The (110) facet of orthorhombic AlZn₂La (No. 63) (outermost layer 2 Zn, subsurface Al) was studied in DFT-r2SCAN, where its average surface stress (fxx + fyy)/2 (positive in tension) equals 0.9 N/m.
Within r²SCAN+rVV10, the (100) facet of cubic Cd₃MgSe₄ (No. 215) (outermost layer half a layer of Cd, subsurface 2 Se) is found to have an average surface stress (fxx + fyy)/2 (positive in tension) of 0.0 N/m.
Within DFT-r2SCAN, the (100) surface of KNaEuNbO5 (P4/nmm) (ending in 2 O over KNaEuNbO) is found to have an average surface stress (fxx + fyy)/2 (positive in tension) of -0.2 N/m.
Within DFT-r2SCAN, the (0001) surface of ScInS2 (R-3m) (ending in half a plane of In over S) is found to have an average surface stress (fxx + fyy)/2 (positive in tension) of 0.3 N/m.
The (101) facet of triclinic C₉H₇NaO₇ (No. 2) (outermost layer O, subsurface H) was studied in r²SCAN+rVV10, where its average surface stress (fxx + fyy)/2 (positive in tension) equals 0.1 N/m.
Within DFT-r2SCAN, the (10-12) surface of Ti3AlC2 (P63/mmc) (ending in half a plane of Al2C2 over Ti) is found to have an average surface stress (fxx + fyy)/2 (positive in tension) of 0.5 N/m.
Within DFT-r2SCAN, the (10-14) surface of YZnGe (P63/mmc) (ending in Zn over Ge, Ge, Zn and 4 Y) is found to have an average surface stress (fxx + fyy)/2 (positive in tension) of 1.1 N/m.
Within DFT-r2SCAN, the (111) surface of Ru2TiSi (Fm-3m) (ending in half a plane of Ti over Ru) is found to have an average surface stress (fxx + fyy)/2 (positive in tension) of 2.9 N/m.